First-principles data

[DFT (r2SCAN)] YLaTaNbO8 in P2, monoclinic: unit-cell volume = 156.3 Å³, number of atoms in the cell = 12
[DFT (r2SCAN)] K2Li4SbAs in Pmm2, orthorhombic: unit-cell volume = 202.9 Å³, number of formula units Z = 1